Computed values

## triclinic Pb₂MnNbO₆ in P1, triclinic
r2SCAN+U+rVV10 results
M_tot per f.u.: 0.00 μ_B

## monoclinic Fe₂Al₃Te₂ in P2/m, monoclinic
r²SCAN results
M_tot per f.u.: 0.00 μ_B

## triclinic Cs₂NiPd₂₉S₄ in P1, triclinic
r²SCAN results
remark: the magnetic order is undecided
M_tot per f.u.: 7.00 μ_B

## orthorhombic Ga₂TiO₄Se in Pnma, orthorhombic
r2SCAN+U+rVV10 results
M_tot per f.u.: 0.00 μ_B

## BaCuSeF in P4/nmm
HSE06 results
M_tot per f.u.: 0.00 μ_B

## tetragonal CsMn₂SbBr₂ in P4̄2m, tetragonal
r2SCAN+rVV10 results
remark: the magnetic order is undecided
M_tot per f.u.: 0.83 μ_B

## tetragonal Cd₂OTe in I4̄2d, tetragonal
r²SCAN results
M_tot per f.u.: 0.00 μ_B

## monoclinic Hf₄Ni₄Ga₂SbAs in C2, monoclinic
r²SCAN results
M_tot per f.u.: 0.00 μ_B

## tetragonal Ti₄Mn₄N in P4/mmm, tetragonal
r²SCAN results
remark: the magnetic order is undecided
M_tot per f.u.: 0.00 μ_B

## triclinic CuS₂O₇ in P1̄, triclinic
r²SCAN results
M_tot per f.u.: 0.00 μ_B

## Rb2Cu3CoF12 in P-1
r2SCAN+U results
M_tot per f.u.: 2.00 μ_B

## chalcopyrite BeSnAs₂
HSEsol results
M_tot per f.u.: 0.00 μ_B

## monoclinic MnNi₄Si in C2/m, monoclinic
r²SCAN results
M_tot per f.u.: 0.00 μ_B

## orthorhombic TlAtF₆ in Cmme, orthorhombic
r²SCAN results
M_tot per f.u.: 0.00 μ_B

## orthorhombic Mn₃FeGe₃ in Cmc2₁, orthorhombic
r²SCAN results
M_tot per f.u.: 11.44 μ_B

## hexagonal Cu₂PdTe₃ in P6₃/mmc, hexagonal
r²SCAN results
M_tot per f.u.: 0.00 μ_B

## B1 cerium monotelluride
PBE results
M_tot per f.u.: 1.00 μ_B

## orthorhombic LaNiGe₂ in Cmcm, orthorhombic
r²SCAN results
M_tot per f.u.: 0.00 μ_B

## LiLuW2O8 in P2/c
HSE06 results
M_tot per f.u.: 0.00 μ_B

## LiNdSb2 in P4/nmm
r2SCAN+rVV10 results
remark: 4f moments left out
M_tot per f.u.: 0.00 μ_B

## tetragonal FeAu₂Sb in I4/mmm, tetragonal
TM results
remark: not the ground state
M_tot per f.u.: 2.83 μ_B

## Mn2ZnC in R-3m
LDA results
M_tot per f.u.: 3.75 μ_B

## monoclinic K₃Ce(PO₄)₂ in P2₁/m, monoclinic
r2SCAN+U results
M_tot per f.u.: 1.00 μ_B

## RbNaCoO3 in C2/c
r2SCAN+U results
M_tot per f.u.: 0.00 μ_B